Q: What does DFT-PBE give for Bi7 Pt4 Sb1 [R3]?
A: The cell volume V (hexagonal axes, Z = 3) is 942.1 Å³.

Task: estimate the DFT-r2SCAN result for AlSc2Hf [P4/mmm].
Answer: volume of the unit cell 85.41 Å³ and number of atoms in the cell 4

Task: estimate the DFT-r2SCAN result for H1 V2 [P4_2/mnm].
Answer: unit cell volume (Z = 2) 57.60 Å³

Q: What does MACE-MPA-0 (machine-learned potential) give for Au1 Mn4 Zn3 [P4/mmm]?
A: The volume of the unit cell (Z = 1) is 116.7 Å³.

Task: estimate the DFT-PBEsol result for Be3 Mg1 Se4 [P6_3mc].
Answer: volume of the unit cell (16 atoms) 305.0 Å³

Task: estimate the SevenNet-0 (machine-learned potential) result for In3 Sc2 Se6 Y1 [C2/m].
Answer: cell volume (Z = 2) 650.4 Å³

Q: What does r2SCAN+rVV10 give for Fe2Zn3 [I4/mmm]?
A: The volume of the unit cell (10 atoms) is 129.4 Å³ and the volume per atom is 12.94 Å³.

Q: What does DFT-r2SCAN give for Ni3 Pt1 Rh3 [R-3]?
A: The unit cell volume (hexagonal axes) is 539.3 Å³ and the number of atoms in the cell is 42.

Q: What does DFT-PBEsol give for Na1 Pb1 [P4/mmm]?
A: The conventional cell volume is 55.01 Å³, the number of formula units Z is 1 and the volume per atom is 27.51 Å³.

Q: What does r2SCAN+rVV10 give for Ga2RuOS2 [P1]?
A: The unit cell volume (72 atoms) is 1289 Å³.

Q: What does DFT-PBE give for ordered Ge0.5Si0.5O2 [P2_1]?
A: The unit cell volume is 185.6 Å³ and the number of atoms in the cell is 12.

Q: What does r2SCAN+rVV10 give for Rb3As2Br6Cl3 [P-3m1]?
A: The volume of the conventional unit cell (Z = 1) is 426.7 Å³ and the volume per atom is 30.48 Å³.